Calculations on CsHf₃Bi₅ in P6/mmm (spin-orbit: if heavy) with the Boltzmann equation for a metal (r2SCAN, scaled by Ziman's formula, with PBEsol's spin-orbit correction) yield a phonon-limited resistivity at 77 K from the Ziman formula (r2SCAN, including any spin-orbit correction) of 14.46 micro-ohm cm.

With the Boltzmann equation for a metal (r2SCAN, scaled by Ziman's formula, with PBEsol's spin-orbit correction), we obtain for Hf3SiN in Cmcm a phonon-limited resistivity at 77 K from the Ziman formula (r2SCAN, including any spin-orbit correction) of 4.06 micro-ohm cm.

With the Boltzmann equation for a metal (r2SCAN, scaled by Ziman's formula, with PBEsol's spin-orbit correction), we obtain for Ta₆C₃N in R3 a phonon-limited resistivity at 77 K from the Ziman formula (r2SCAN, including any spin-orbit correction) of 12.68 micro-ohm cm.